crystal	symmetry	functional	remark	total magnetic moment [μB per formula unit]
K₃Ni₂F₈	Cmmm, no. 65	r²SCAN+U	-	0.00
HgSbAs	P3m1	r²SCAN+rVV10	-	0.00
Na3Li	Pm-3n	r2SCAN	-	0.00
Cs₂AgAlF₆	Fm3̄m, no. 225	r2SCAN	-	0.00
Cs4PbSe3	Amm2	PBE	-	0.00
Ti₅Ga₃O	P6₃/mcm, no. 193	r2SCAN	the magnetic order is undecided	0.00
ZnAu₂F₈	P2₁/c, no. 14	r2SCAN	-	0.00
FePd4Ni4	I4/mmm	WC	another spin order may be lower	7.06
Magnéli phase V₅O₉	-	optB88-vdW	-	7.0
Ti₄CoPd	P4/mmm, no. 123	OFR2	-	0.47
Cs2PtBr6	P-3m1	r²SCAN+rVV10	-	0.00
CaLaO₂	R3̄m, no. 166	r2SCAN	-	0.00
WIrTiAl	F4̄3m, no. 216	r²SCAN+SOC	another spin order may be lower	1.68
ScCu2P2	P-3m1	r2SCAN	-	0.00
BiAl₃Te₆	C2/m, no. 12	r²SCAN+rVV10	-	0.00
Cu₂SiSe₃	Cc, no. 9	r2SCAN	-	0.00